First-principles data

According to r2SCAN+U, In<sub>2</sub>CoGeO<sub>6</sub> in R3, #146 has a phonon free energy F<sub>ph</sub>(50 K) of 66 meV atom⁻¹, a phonon free energy F<sub>ph</sub>(100 K) of 65 meV atom⁻¹, a phonon free energy F<sub>ph</sub>(200 K) of 56 meV atom⁻¹, a phonon free energy F<sub>ph</sub>(298 K) of 41 meV atom⁻¹, a phonon free energy F<sub>ph</sub>(600 K) of -44 meV atom⁻¹ and a phonon free energy F<sub>ph</sub>(1000 K) of -211 meV atom⁻¹.
According to r²SCAN, Co<sub>2</sub>KSe<sub>2</sub> in I4/mmm, #139 has a phonon free energy F<sub>ph</sub>(50 K) of 26 meV atom⁻¹, a phonon free energy F<sub>ph</sub>(100 K) of 22 meV atom⁻¹, a phonon free energy F<sub>ph</sub>(200 K) of 0.0 meV atom⁻¹, a phonon free energy F<sub>ph</sub>(298 K) of -33 meV atom⁻¹, a phonon free energy F<sub>ph</sub>(600 K) of -178 meV atom⁻¹ and a phonon free energy F<sub>ph</sub>(1000 K) of -429 meV atom⁻¹.
According to r²SCAN, Sr<sub>6</sub>YRhB<sub>6</sub>O<sub>18</sub> in R-3, #148 has a phonon free energy F<sub>ph</sub>(50 K) of 88 meV atom⁻¹, a phonon free energy F<sub>ph</sub>(100 K) of 87 meV atom⁻¹, a phonon free energy F<sub>ph</sub>(200 K) of 78 meV atom⁻¹, a phonon free energy F<sub>ph</sub>(298 K) of 62 meV atom⁻¹, a phonon free energy F<sub>ph</sub>(600 K) of -19 meV atom⁻¹ and a phonon free energy F<sub>ph</sub>(1000 K) of -177 meV atom⁻¹.
According to r²SCAN, InSbS4 in Imma has a phonon free energy F<sub>ph</sub>(50 K) of 37 meV atom⁻¹, a phonon free energy F<sub>ph</sub>(100 K) of 34 meV atom⁻¹, a phonon free energy F<sub>ph</sub>(200 K) of 18 meV atom⁻¹, a phonon free energy F<sub>ph</sub>(600 K) of -131 meV atom⁻¹ and a phonon free energy F<sub>ph</sub>(1000 K) of -353 meV atom⁻¹.
At the r²SCAN level, MoBiO<sub>4</sub>F in C2/m, #12 shows a phonon free energy F<sub>ph</sub>(50 K) of 59 meV atom⁻¹, a phonon free energy F<sub>ph</sub>(100 K) of 55 meV atom⁻¹, a phonon free energy F<sub>ph</sub>(200 K) of 39 meV atom⁻¹, a phonon free energy F<sub>ph</sub>(298 K) of 14 meV atom⁻¹, a phonon free energy F<sub>ph</sub>(600 K) of -98 meV atom⁻¹ and a phonon free energy F<sub>ph</sub>(1000 K) of -303 meV atom⁻¹.
According to r²SCAN, heazlewoodite-type Ni<sub>3</sub>Se<sub>2</sub> has a phonon free energy F<sub>ph</sub>(50 K) of 34 meV atom⁻¹, a phonon free energy F<sub>ph</sub>(100 K) of 32 meV atom⁻¹, a phonon free energy F<sub>ph</sub>(200 K) of 16 meV atom⁻¹, a phonon free energy F<sub>ph</sub>(298 K) of -10 meV atom⁻¹, a phonon free energy F<sub>ph</sub>(600 K) of -134 meV atom⁻¹ and a phonon free energy F<sub>ph</sub>(1000 K) of -356 meV atom⁻¹.
According to r2SCAN+rVV10, PH<sub>4</sub>Br in P4/nmm, #129 has a phonon free energy F<sub>ph</sub>(50 K) of 170 meV atom⁻¹, a phonon free energy F<sub>ph</sub>(100 K) of 168 meV atom⁻¹, a phonon free energy F<sub>ph</sub>(200 K) of 157 meV atom⁻¹, a phonon free energy F<sub>ph</sub>(298 K) of 141 meV atom⁻¹, a phonon free energy F<sub>ph</sub>(600 K) of 69 meV atom⁻¹ and a phonon free energy F<sub>ph</sub>(1000 K) of -68 meV atom⁻¹.
According to r²SCAN, Ti<sub>2</sub>CaO<sub>5</sub> in Pmmn, #59 has a phonon free energy F<sub>ph</sub>(50 K) of 72 meV atom⁻¹, a phonon free energy F<sub>ph</sub>(100 K) of 71 meV atom⁻¹, a phonon free energy F<sub>ph</sub>(200 K) of 63 meV atom⁻¹, a phonon free energy F<sub>ph</sub>(298 K) of 48 meV atom⁻¹, a phonon free energy F<sub>ph</sub>(600 K) of -32 meV atom⁻¹ and a phonon free energy F<sub>ph</sub>(1000 K) of -194 meV atom⁻¹.